First-principles data

r2SCAN meta-GGA predicts that Pt2Mg2Ba (space group I4/mmm) has a total DOS at the Fermi energy calculated with SOC of 0.36 per eV per atom.
rVV10 gives TiSnO (space group P3m1) an E_f of -1.57 eV/atom.
r2SCAN meta-GGA predicts that Ru2CrGa (space group P4/mmm) has a shear modulus μ of 133 GPa, a tensile modulus of 336 GPa, a Poisson ratio (ν) of 0.26, a mass density of 10.2 g cm⁻³, a bulk modulus of 238 GPa and a universal anisotropy index (5G_V/GR + KV/KR − 6) of 0.17.
r2SCAN meta-GGA gives double perovskite TaLuCa2O6 an electron band mass of 1.10 mₑ.
r2SCAN with HSE06 band edges gives ZrCo2/ZnO (10-10) (remark: this method failed its lab check) an n-type Schottky barrier of -0.21 eV and a p-type Schottky barrier of 2.71 eV.
r2SCAN+U predicts that VMn3O6 (space group Cmc2_1) has an electron band mass of 2.60 mₑ.
rVV10 gives SrBi2O4 (space group R-3m) (+4.5% uniaxial strain along [11-20], other dimensions held) a frequency of the lowest Γ-point optical mode (negative values denote imaginary frequencies) of 41.69 cm⁻¹.
r2SCAN meta-GGA predicts that Al2NiZr2 (space group C2/c) has a Re(ε) at 633 nm of 0.64 and an imaginary permittivity ε″ at 633 nm of 15.
rVV10 predicts that LiI (space group P-3m1) (-1% uniaxial strain along [1-100]) has a frequency of the lowest Γ-point optical mode (negative values denote imaginary frequencies) of 45.19 cm⁻¹.
r2SCAN+U gives SrBiFeTiO6 (space group R3) a mass density of 6.65 g cm⁻³ and a ΔE vs. competing phases of 21 meV/atom.
r2SCAN+U predicts that Ba3Fe3NbSi2O14 (space group P321) (at 300 K) has a frequency at 50% cumulative lattice thermal conductivity of 45 cm⁻¹ and a frequency at 90% cumulative lattice thermal conductivity of 211 cm⁻¹.
r2SCAN meta-GGA gives Bi3La4Te (space group P2/c) (+1% biaxial strain in the (100) plane) a unit-cell parameter a of 8.041 angstrom, a b-axis length of 9.460 angstrom, a unit-cell parameter c of 8.191 angstrom, a mass density of 7.426 g cm⁻³, a nearest-neighbor distance averaged over all atoms of 3.305 angstrom and a minimum first-shell distance around Bi of 3.293 angstrom.
r2SCAN meta-GGA gives Zn2Ca3 (space group P4_2/mnm) a Re(ε) at 633 nm of -13 and an imaginary permittivity ε″ at 633 nm of 8.0.
rev-vdW-DF2 gives ordered TiSSe0.5Te0.5 (space group P3m1) a frequency of the lowest Γ-point optical mode (negative values denote imaginary frequencies) of 33.19 cm⁻¹.
SevenNet-l3i5 (machine-learned potential) predicts that HfSn2GeO8 (space group Cmm2) has a shear modulus (VRH average) of 93.81 GPa, a Young's modulus (Voigt–Reuss–Hill average) of 241.8 GPa, a Poisson's ratio (Voigt–Reuss–Hill average) of 0.289, a longitudinal wave velocity of the polycrystalline aggregate of 6.642 km s⁻¹, a polycrystalline transverse sound velocity of 3.618 km s⁻¹ and an elastic Debye temperature θD of 526.2 K.
r2SCAN+rVV10 predicts that AgF2 (space group Cmce) has a c-axis hole effective mass of 2.0 mₑ, a hole effective mass along [100] of 3.8 mₑ and a mh* along b of 5.4 mₑ.
the study of a defect (r2SCAN+rVV10, against HSE06's band edges) predicts that a S substitutional on Cl in PdAg2Cl4 (space group Cmce) has a ΔHf of the defect at EF = E_VBM + Eg/2 in its most favorable growth limit of 1.13 eV.
r2SCAN+rVV10 gives AuAgBaGeS4 (space group C2) a K/μ of 2.70, a longitudinal speed of sound of 3.34 km s⁻¹, a transverse sound velocity of 1.66 km s⁻¹, an average speed of sound of 1.87 km s⁻¹, a Debye temperature TD of 193 K and a minimal lattice thermal conductivity (k_min) of 0.45 W/m-K.
the study of doping limits (r2SCAN, against HSE06's band edges) predicts that Ca2NF (space group R-3m) has an EC − EF at the n-type doping limit of 0.55 eV and a lowest Fermi level attainable by p-type doping, referenced to the VBM of 0.84 eV.
r2SCAN + SOC gives VSnMnCl6 (space group P-31c) a m_orb(V) for M ∥ c of -0.027 μ_B and an orbital moment μL of V with magnetisation parallel to [1 −1 0] of -0.027 μ_B.
HSE06 hybrid DFT gives HfMnLi2O4 (space group I-4m2) a calculated lowest direct bandgap of 3.45 eV and a calculated SOC-corrected band gap of 3.44 eV.
r2SCAN+rVV10 predicts that a randomly substituted solid solution of Cu2GeTe2.267S0.733 (space group Imm2) has a volume of 24.1 A^3/atom.
DFT (PBEsol) predicts that GaZnTiZr (space group I-4m2) (-3.6% biaxial strain in the (001) plane) has a mean density of states in a window of roughly ±0.2 eV centred on EF of 0.754 states/eV per atom, a ⟨vF⟩ of 3.916 10⁵ m/s, a strain energy per atom of 19.76 meV/atom and an avg. in-plane stress (+ = tension) of -5.474 GPa.
r2SCAN meta-GGA gives HfTe (space group Pnma) a Re(ε) at 633 nm of 7.3 and an imaginary permittivity ε″ at 633 nm of 14.
r2SCAN meta-GGA gives Eu2GeO7C (space group P-1) a calculated lowest direct bandgap of 0.30 eV.
r2SCAN meta-GGA gives InAgS2 (space group R-3m) a phonon free energy at 50 K of 26 meV/atom, a phonon free energy at 100 K of 21 meV/atom, a phonon free energy at 200 K of -3 meV/atom, a phonon free energy at 298 K of -38 meV/atom, a phonon free energy at 600 K of -187 meV/atom and a phonon free energy at 1000 K of -445 meV/atom.
r2SCAN meta-GGA gives SnY2 (space group Pnma) a reflectance at 450 nm of 47 %, a reflectance at 550 nm of 48 %, a reflectance at 633 nm of 51 % and a reflectance at 650 nm of 50 %.
r2SCAN+U gives CoLaSrO4 (space group I4mm) a volume of 12.7 A^3/atom.
r2SCAN meta-GGA gives ZrPd2 (space group I4/mmm) an average net Bader charge per Zr atom of 1.74 e and an average net Bader charge per Pd atom of -0.87 e.
HSE06 hybrid DFT predicts that Zr2Rb5F13 (space group C2/m) has a calculated bandgap of 8.44 eV.
r2SCAN+U predicts that V3Li4OF11 (space group P1) (remark: without scattering by spins) has a r2SCAN+U phonon thermal conductivity in the a direction at 300 K from Boltzmann transport theory of 2.15 W/m-K, a b-axis lattice thermal conductivity κl at T = 300 K from Boltzmann transport theory at the r²SCAN+U level of 2.32 W/m-K, a κL along c at 300 K (r2SCAN+U, phonon BTE) of 1.78 W/m-K, a lattice thermal conductivity along the most conductive direction at 300 K (BTE, r2SCAN+U) of 2.35 W/m-K and an orientation-averaged κph at 300 K with all elements monoisotopic (Boltzmann transport, r2SCAN with a Hubbard U correction) of 2.11 W/m-K.
r2SCAN with HSE06 band edges gives a H interstitial in LiNbO3-type SnZnO3 a (+1/0) defect level above the top of the valence band of 3.13 eV and a (+1/0) defect level below the bottom of the conduction band of 0.01 eV.